formula; symmetry; system; functional; remark; result
La2HfO5; Cmcm; at 600 K; r2SCAN; -; "cutoff frequency for 50% of the phonon heat transport in 100 nm grains 67 cm⁻¹; cutoff frequency for 90% of the phonon heat transport in 100 nm grains 239 cm⁻¹"
rock-salt PbSe; Fm-3m; holes; r²SCAN + SOC; The undoped crystal's own electrons and holes change the coefficient by 10 μV/K or more up to 10¹⁸ per cm³ at 300 K, up to 10¹⁹ at 600 K and up to 10²⁰ at 900 K, and the second set's often at heavier doping and lower temperature too. Those values hang on the gap, and on giving electrons and holes the same relaxation time. r2SCAN usually makes a gap too narrow. HSE06 gives these bands a gap of 0.14 eV; "thermoelectric power at 300 K and a carrier density of 1e+18 cm⁻³ 166 μV/K; thermoelectric power at 300 K and a carrier density of 1e+19 cm⁻³ 114 μV/K; thermoelectric power at 300 K and a carrier density of 1e+20 cm⁻³ 61 μV/K; thermoelectric power at 300 K and a carrier density of 1e+21 cm⁻³ 59 μV/K"
amorphous germanium-silicon-tellurium-sulfur (44 at.% Ge, 13 at.% Si, 13 at.% Te and 30 at.% S); -; -; r²SCAN+rVV10; a learned potential made the glass; ρ 3.95 g/cm³
TaPt12Sn3; P4/mmm; -; r2SCAN; -; "ratio of absorption cross-section to particle volume for a small sphere suspended in water at wavelengths of 400 to 700 nm 8.7 μm²/μm³; ratio of absorption cross-section to particle volume for a small sphere suspended in water at wavelengths of 700 to 1350 nm 2.4 μm²/μm³"
NbW; Fd-3m; -; r2SCAN; -; "density of states at the Fermi level with spin-orbit coupling 0.66 per eV per atom; binding energy per atom relative to free atoms (SOC included) 7.03 eV per atom"
La/4H-SiC(0001); -; -; r²SCAN with HSE06 band edges; this method failed its lab check; "n-type Schottky barrier 1.06 eV; p-type Schottky barrier 2.07 eV"
Ag2CdSiTe4; I-42m; -; HSE06+D3; -; "computed direct gap Eg^dir 1.25 eV; computed SOC-corrected band gap 1.01 eV; mass density 6.01 g/cm³; energy relative to competing phases 18 meV atom⁻¹"
zinc blende GaP; -; migration of the Al interstitial, triply positive; RPA+ on HSE06's orbitals; -; activation energy for 3D migration 1.18 eV